First-principles data

DFT (r2SCAN) gives Au2Mg2La3Si4 [Immm, orthorhombic] a cell volume V (22 atoms) of 497.0 Å³.
GFN1-xTB (tight binding) gives titanium nitride (TiN) a conventional cell volume of 73.50 Å³ and a number of atoms in the cell of 8.
PBE+D3 gives NaH4GaO4 [P2/m, monoclinic] a cell volume V of 91.63 Å³ and a number of formula units Z of 1.
DFT (PBE) predicts that Zr2SnBaO6 [Pmm2, orthorhombic] has a unit-cell volume (10 atoms) of 151.2 Å³.
DFT (PBEsol) predicts that Y2Ir6Al3B [P-6m2] has a conventional cell volume of 190.8 Å³ and a number of formula units Z of 1.
DFT (r2SCAN) predicts that Na2Nb2P6O21 [P63/m, hexagonal] has a volume of the conventional unit cell (62 atoms) of 907.1 Å³.
DFT (PBEsol) gives Co2FeMo3B3 [Amm2, orthorhombic] a unit cell volume (18 atoms) of 181.6 Å³ and a volume per atom of 10.09 Å³.
hybrid DFT (HSE06) gives strontium iodide (SrI2) [P42/mnm, tetragonal] a unit cell volume (6 atoms) of 297.0 Å³.
DFT (r2SCAN) gives AlTlRb2O4 [I-4, tetragonal] a cell volume of 283.5 Å³, a number of atoms in the cell of 16 and a volume per atom of 17.72 Å³.
DFT (PBE) predicts that Sr2SbVO6 [Pm, monoclinic] has a conventional cell volume of 163.2 Å³ and a number of formula units Z of 1.
PBE+D3(BJ) gives BaLi4N2 [I41/amd, tetragonal] a conventional cell volume of 410.8 Å³ and a number of atoms in the cell of 28.
DFT (PBEsol) predicts that NaBiTi2O6 [C2/m] has a unit cell volume (Z = 2) of 304.5 Å³ and a volume per atom of 15.22 Å³.
HISS gives Bi2PtSr [Cmmm, orthorhombic] a volume of the conventional unit cell of 235.3 Å³ and a number of formula units Z of 2.
r2SCAN+rVV10 predicts that CdIn4As4S [R3m] has a unit-cell volume (hexagonal axes) of 827.4 Å³ and a number of atoms in the cell of 30.
PET-OMAD-S (machine-learned potential) gives SbAlNP [P2221, orthorhombic] a volume of the unit cell (8 atoms) of 144.7 Å³.
PET-OMAD-S (machine-learned potential) predicts that Zn2AuMgSe4 [I-42m, tetragonal] has a unit cell volume of 379.8 Å³ and a number of formula units Z of 2.
DFT (r2SCAN) predicts that NpPaCd2O8 [Cmmm, orthorhombic] has a cell volume (24 atoms) of 345.6 Å³.
PET-OMAD-S (machine-learned potential) gives PbCd2SeTe2 [Cm] a cell volume of 423.6 Å³ and a number of atoms in the cell of 12.
PET-OMat-S (machine-learned potential) gives GaY3C [Pm-3m, cubic] a unit cell volume of 114.7 Å³ and a number of formula units Z of 1.
BLYP gives Heusler AlVMn2 [Fm-3m, cubic] a unit-cell volume of 202.2 Å³ and a number of formula units Z of 4.
GFN1-xTB (tight binding) gives B5P3AsSb [R3m, rhombohedral] a volume of the conventional unit cell (hexagonal axes) of 392.2 Å³ and a number of atoms in the cell of 30.
PBE+D3 gives Li2H [P-3m1, trigonal] a conventional cell volume of 32.59 Å³ and a number of formula units Z of 1.
CHGNet 0.3.0 (machine-learned potential) gives CdMg [P4/mmm, tetragonal] a unit cell volume of 43.23 Å³, a number of formula units Z of 1 and a volume per atom of 21.62 Å³.
optB88-vdW predicts that tin dioxide (SnO2) [P3221, trigonal] has a unit cell volume (9 atoms) of 144.3 Å³.